Calculated properties

Calculations on orthorhombic LiH2N in Fddd with MACE-MPA-0+D3(BJ) (machine-learned potential) yield a conventional cell volume of 515.2 Å³, a number of atoms in the cell of 64 and a volume per atom of 8.050 Å³. With DFT (r2SCAN), we obtain for Na2Ga2As2O in P-6m2 a conventional cell volume of 138.0 Å³, a number of formula units Z of 1 and a volume per atom of 19.71 Å³. With DFT (PBEsol), we obtain for PdInO2 in R-3m a conventional cell volume (hexagonal axes) of 166.2 Å³ and a number of formula units Z of 3. With HISS, we obtain for orthorhombic MnHf2CrZr2 in Cmcm (remark: doubtful: it relaxed to a cell whose proportions differ from the given one's by over 8%) a conventional cell volume (Z = 4) of 459.1 Å³ and a volume per atom of 19.13 Å³. With r2SCAN0, we obtain for santarosaite (copper(II) metaborate) a conventional cell volume of 730.8 Å³ and a number of atoms in the cell of 84. With MACE-MPA-0 (machine-learned potential), we obtain for orthorhombic GaZnPO in Pmc21 a conventional cell volume of 129.1 Å³, a number of atoms in the cell of 8 and a volume per atom of 16.14 Å³. Calculations on monoclinic zirconium(IV) chloride in P2/c with SCAN yield a conventional cell volume of 285.4 Å³, a number of formula units Z of 2 and a volume per atom of 28.54 Å³. With PBE+D3(BJ), we obtain for InP in P-6m2 a conventional cell volume of 42.54 Å³ and a number of formula units Z of 1. Calculations on tetragonal Ir4MnNd2As3 in P-4m2 with hybrid DFT (HSE06) yield a conventional cell volume (10 atoms) of 179.8 Å³. Calculations on Ni3AgCu2Sb2 in R3m with DFT (PBEsol) yield a conventional cell volume (hexagonal axes) of 338.4 Å³, a number of formula units Z of 3 and a volume per atom of 14.10 Å³. Calculations on tetragonal Al2Ga2Lu in I4/mmm with DFT (r2SCAN) yield a conventional cell volume of 183.2 Å³ and a number of atoms in the cell of 10. Calculations on tetragonal ZrLu2Sb2 in P4/nmm with r2SCAN+rVV10 yield a conventional cell volume of 513.2 Å³, a number of formula units Z of 4 and a volume per atom of 25.66 Å³. Calculations on rhombohedral Co6Ti7 in R-3m with SevenNet-0 (machine-learned potential) yield a conventional cell volume (hexagonal axes) of 526.5 Å³ and a number of atoms in the cell of 39. With DFT (PBE), we obtain for orthorhombic CrTmSi in Pnma a conventional cell volume (12 atoms) of 217.4 Å³. With MACE-MPA-0 (machine-learned potential), we obtain for NaSrSnNbO6 in F-43m a conventional cell volume (Z = 4) of 534.1 Å³ and a volume per atom of 13.35 Å³. Calculations on rhombohedral AlNaS2 in R-3m with B1WC yield a conventional cell volume (hexagonal axes, Z = 3) of 251.8 Å³.